DFT-PBEsol gives SrYSi$_2$ in Amm2, orthorhombic a coefficient of linear expansion at 300 K averaged over the three principal axes of 11.14 10⁻⁶/K, an average Grüneisen parameter at 300 K of 1.292, a heat capacity at constant pressure (300 K) of 95.20 J/(mol K) and an entropy S at T = 298.15 K of 124.08 J/(mol K).
first-order quasi-harmonic phonons in HSE06 (with r2SCAN's k-mesh correction) predicts that ScSbO$_4$ in Cmmm, orthorhombic has a HSE06 direction-averaged linear CTE at 300 K of 4.2 10⁻⁶/K, an average linear CTE (300–1000 K, HSE06) of 5.5 10⁻⁶/K, a Grüneisen γ (300 K, HSE06) of 0.88, an isochoric temperature derivative of pressure at 300 K from the HSE06 hybrid functional of 2.25 MPa/K, a HSE06-calculated bulk modulus in the Reuss approximation at T = 300 K of 179.4 GPa and a HSE06 isobaric heat capacity at 300 K of 109.8 J/(mol K).
r2SCAN, harmonic predicts that wurtzite LiF in P6$_3$mc, hexagonal has an edge wavenumber ratio ν$_{high}$/ν$_{low}$ for the first gap in the r2SCAN lattice vibration spectrum (1 in the absence of a gap) of 1.16, a zero-point energy (ZPE) calculated with r2SCAN of 66.8 meV/atom and a S$_{vib}$(298 K, r2SCAN) of 35.4 J/(mol K). In experiments on LiF (cubic, Fm-3m), the standard entropy is 35.9 J/(mol K) (298 K).
DFT-r2SCAN predicts that Sc$_3$Zr$_2$In$_3$ in Immm, orthorhombic has an energy above the convex hull of 21 meV/atom, a cohesive energy E$_c$ of 4.26 eV per atom, a DOS at the Fermi level of 0.65 per eV per atom, a bare Sommerfeld coefficient of 12.16 mJ/(mol K²) and a ρ of 6.09 g cm⁻³.
PBEsol+DMFT gives WV2S4Se2 in P-6m2 a γ$_{el}$ of 26.154 mJ/(mol K²).
DFT-r2SCAN gives La$_2$MnIn$_8$ in P4/mmm, tetragonal an energy above the convex hull of 0.0 meV/atom, a cohesive energy E$_c$ of 3.20 eV per atom, a DOS at the Fermi level of 0.37 per eV per atom, a bare Sommerfeld coefficient of 9.6 mJ/(mol K²) and a ρ of 7.28 g cm⁻³.
DFT-r2SCAN gives Fe5Co6Ge in Immm an energy above the convex hull of 5 meV/atom, a cohesive energy E$_c$ of 4.84 eV per atom, a DOS at the Fermi level of 0.26 per eV per atom, a bare Sommerfeld coefficient of 7.4 mJ/(mol K²) and a ρ of 8.46 g cm⁻³.
PET-MAD, harmonic, at constant volume, on a structure that the potential relaxed and DFT didn't gives Rb$_2$CuVO$_4$ in P2$_1$/m, monoclinic a harmonic heat capacity at 298 K by a learned potential of 160.8 J/(mol K).
DFT-r2SCAN predicts that YFeIn4 in Cmcm has an energy above the convex hull of 147 meV/atom, a cohesive energy E$_c$ of 3.27 eV per atom, a DOS at the Fermi level of 0.49 per eV per atom, a bare Sommerfeld coefficient of 7.02 mJ/(mol K²) and a ρ of 7.39 g cm⁻³.
DFT-r2SCAN gives MoNi9Al2 in P4/mmm an energy above the convex hull of 0.0 meV/atom, a cohesive energy E$_c$ of 4.86 eV per atom, a DOS at the Fermi level of 0.36 per eV per atom, a bare Sommerfeld coefficient of 10.3 mJ/(mol K²) and a ρ of 8.42 g cm⁻³.
DFT-r2SCAN gives CoPt$_{15}$Zn$_4$ in P4/mmm, tetragonal an energy above the convex hull of 1 meV/atom, a cohesive energy E$_c$ of 5.11 eV per atom, a DOS at the Fermi level of 0.83 per eV per atom, a bare Sommerfeld coefficient of 39.2 mJ/(mol K²), a ρ of 18.33 g cm⁻³ and an E$_{form}$ (SOC) of -0.298 eV per atom.
PBEsol+DMFT predicts that BaTiSe3 in P4mm has a γ$_{el}$ of 1.620 mJ/(mol K²).